First-principles data

ZrNbGe in P4/nmm / MS2 (remark: doubtful: it includes the strain energy of another functional's geometry) / enthalpy of formation: -0.77 eV/atom
amorphous aluminum titanium oxide (Ti/(Al+Ti) = 0.23) / r²SCAN+rVV10 (remark: a learned potential made the glass) / specific mass: 3.38 g/cm³
lithium peroxide in P42/mnm, at 6 GPa / LDA / lowest optical-branch frequency at the BZ center (negative for an imaginary mode): -69.63 cm^-1 / average high-frequency dielectric constant: 2.740 / directionally averaged long-wavelength refractive index: 1.655 / birefringence Δn (ne − no): -0.169
Ge2VSe4 in R-3m / r²SCAN+rVV10 / closest Ge–Se contact distance: 2.53 angstrom / closest V–Se contact distance: 2.56 angstrom
LaRh2B2N in I4/mmm / HSE06 / lowest optical-branch frequency at the BZ center (negative for an imaginary mode): 115.8 cm^-1
Sc2GaAl3 in Pmm2 / r2SCAN / n(Al 3p) per atom summed over filled states: 2.3 / occupied Al 3p band center relative to the Fermi level: -3.31 eV
Pr2MgNi2 in P4/mbm / r2SCAN / mean vibrational wavenumber of the Pr sublattice: 91 cm^-1 / mean vibrational wavenumber of the Mg sublattice: 191 cm^-1 / mean vibrational wavenumber of the Ni sublattice: 107 cm^-1
Ta6NbPt in Amm2 / r2SCAN / unscreened free-electron (Drude) plasma energy: 4.86 eV / lowest bare plasma energy over all polarisations: 4.18 eV / lowest volume plasmon energy Ep: 22.42 eV / negative of the ratio of the real to the imaginary part of the permittivity at 633 nm: 0.42 / fraction of incident sunlight absorbed by an opaque specimen: 32 % / VLT (10 nm film): 18 %
YMg5Ni2 in Immm / r2SCAN / cell volume per atom: 19.7 Å³ per atom
CuTiPSe5 in P-1, H in an interstitial position (H_{i}) / r²SCAN+rVV10 with HSE06 band edges / ZPL position for hole capture by a center of charge 0: 0.72 eV / lattice relaxation energy for hole capture by the 0 charge state: 0.17 eV / average phonon energy for hole capture in charge state 0: 31 meV / lower limit of the Huang-Rhys parameter for hole capture at q = 0: 5.3 / classical barrier for nonradiative hole capture in charge state 0: 0.47 eV / free-to-bound emission peak (radiative hole capture, initial q = 0): 0.56 eV
LiAu2ZnAl in P3m1 / SevenNet-0 (machine-learned potential) / GH: 13.07 GPa / modulus of elasticity (Hill average): 36.95 GPa / elastic tensor component C11: 84.69 GPa / elastic tensor component C12: 54.77 GPa / elastic tensor component C13: 59.18 GPa / elastic tensor component C33: 156.6 GPa
La3Rh in Pnma / r2SCAN / stiffness matrix element C11: 72.2 GPa / stiffness matrix element C12: 20.4 GPa / stiffness matrix element C13: 29.0 GPa / stiffness matrix element C22: 50.1 GPa / stiffness matrix element C23: 24.1 GPa / stiffness matrix element C33: 49.8 GPa
RbMgAgTe2 in I-4m2 / LDA / electron band mass: 0.15 m0
sinhalite (MgAlBO4), (121) surface plane, terminated by a half-occupied layer of O over 3 O / r2SCAN / occupied surface-state energy referenced to the valence band top: 1.60 eV / energy of the lowest unoccupied surface state below the CBM: 1.13 eV / direction-averaged surface stress (tensile positive): 0.0 N/m
amorphous Ge20Sb20Si14Te46 / r²SCAN with HSE06's shift (remark: a learned potential made the glass; this method failed a lab check: Tauc gap, between like materials) / calculated Tauc band gap: 0.608 eV
BaCa4Se5 in C2/m, holes / HSE06 with spin–orbit coupling / absolute Seebeck coefficient S(T = 600 K) at doping level N = 1e+18 cm⁻³: 581 μV K⁻¹ / absolute Seebeck coefficient S(T = 600 K) at doping level N = 1e+19 cm⁻³: 384 μV K⁻¹ / absolute Seebeck coefficient S(T = 600 K) at doping level N = 1e+20 cm⁻³: 196 μV K⁻¹ / absolute Seebeck coefficient S(T = 600 K) at doping level N = 1e+21 cm⁻³: 63 μV K⁻¹